Computed values

Calculations on Zr₄N₃ (zirconium nitride) (C2/m) with anisotropic Eliashberg theory in r²SCAN yield a superconducting temperature by anisotropic Eliashberg theory in r2SCAN of 1.3 K.